Simulation summary

rVV10 gives TaSe₂ (R3̄m, No. 166) (-0.75% uniaxial strain along [11-20]) a wavenumber of the lowest-lying optical phonon at the Brillouin zone centre (negative if imaginary) of 136.5 cm^-1.